Simulation summary

formula  symmetry  method  total magnetic moment per formula unit [μB]
ε-TiH2  I4/mmm  PBE  0.00
AgZn2GaS4  I-4  r2SCAN+rVV10  0.00